DFT results

AgCdIn$_2$Pt$_2$ [P-4m2] was studied in r2SCAN, where its energy of formation equals -0.4 eV/atom.
Within r2SCAN+D4, Na2MgSiTe4 [I-42m] is found to have an energy of formation of -0.7 eV/atom.
Within r2SCAN, ScY$_3$ [Pmm2] is found to have an energy of formation of 0.0 eV/atom.
Au$_2$Sn$_2$Te$_3$ [Cmce] was studied in r2SCAN (remark: doubtful: it includes the strain energy of another functional's geometry), where its energy of formation equals -0.1 eV/atom.
Within PBEsol, Hf$_2$Pt$_3$ [I4/mmm] is found to have an energy of formation of -1.1 eV/atom.
As$_2$Cd$_2$Zn [I4$_1$/acd] was studied in r2SCAN+rVV10, where its energy of formation equals -0.2 eV/atom.
Within PBEsol, AgBaGe [P-6m2] is found to have an energy of formation of -0.4 eV/atom.
Cu$_3$S$_5$Zn$_2$ [R3m] was studied in r2SCAN, where its energy of formation equals -0.5 eV/atom.
SrMnWO6 [P312] was studied in TM, where its energy of formation equals -2.3 eV/atom.
MgLaAg2Zn2 [P-3m1] was studied in HSE06, where its energy of formation equals -0.3 eV/atom.
La$_2$LiS$_5$Sb [Pnma] was studied in r2SCAN, where its energy of formation equals -1.7 eV/atom.
Within r2SCAN, C$_{22}$Cs$_2$Hg$_3$ [Cmmm] is found to have an energy of formation of 0.0 eV/atom.